DFT results

compound	space group	system	functional	remark	surface ionization potential (IP) [eV]
YAB (YAl3(BO3)4)	R32	(11-23) surface, ending in 3 O over B, from the bulk band edges	HSE06	-	8.44
AgGaSeS	Cc	(110)-oriented surface, S termination above Ga, from the bulk band edges	r2SCAN	-	6.03
Na2Mg2NiH6	Pnma	(100) surface, ending in 2 H over Na, from the bulk band edges	r2SCAN	-	3.41
Ca2RhNbO6	P21/c	(010) surface, ending in 2 O over Ca, from the bulk band edges	r2SCAN	-	5.37
ordered Ga₀.₂₅Al₀.₇₅N	Cm	(101̄)-oriented surface, GaAlN₂ termination above Al₂N₂, from the bulk band edges	HSE06	-	6.60
Pb2CdS3	Immm	(100) surface, 4.0 Å film	WC	-	4.84
ordered InAs₀.₈₇₅P₀.₁₂₅	F4̄3m	(100)-oriented surface, a half layer of In termination above As₃P, from the bulk band edges	r2SCAN+rVV10	-	4.79
PbAl₂Sb₂O₇	R32	(0001)-oriented surface	r2SCAN	-	5.74
RbCa₂Cl₅ (rubidium calcium chloride)	Immm	(100)-oriented surface, slab thickness = 4.2 Å	HSE12	-	7.84
TaVMo2O11	R3m	sheet, 1 layer	r2SCAN+D3(BJ)	doubtful	9.11
HgAs₂ (mercury arsenide)	P3̄m1	(0001)-oriented surface, a half layer of Hg termination above As, from the bulk band edges	HSE06	-	4.73
2H delafossite AgAlO₂	-	(213̄0)-oriented surface, AgO₂ termination above 2 Al, from the bulk band edges	r2SCAN	-	5.38
Ca₃Ga₂Ge₄O₁₄	C2	(201̄)-oriented surface, O termination above Ge, from the bulk band edges	r2SCAN	-	7.47
ordered Mg₀.₇₅Hg₀.₂₅S	Pmn2₁	(010)-oriented surface, MgHgS₂ termination above Mg₂S₂, from the bulk band edges	r2SCAN	-	6.71
Sr2CoF6	P21/c	(001) surface, ending in F over Co, from the bulk band edges	HSE06	-	7.31
BaCu2Si2O7	Pnma	(100) surface, ending in O over half a plane of Ba2Si4, 2 O and 2 O, from the bulk band edges	r2SCAN	-	5.66